Computed values

yttrium trinitrate (Y(NO₃)₃) in P2₁/c
functional: r2SCAN+rVV10
bulk modulus: 28 GPa

MgNi₄O₈ in R-3m
functional: r2SCAN+U
bulk modulus: 118 GPa

MnCoB3 in Cmcm
functional: r2SCAN
bulk modulus: 247 GPa

Y3Mg3IrCuGa in P-6
functional: r2SCAN
bulk modulus: 70 GPa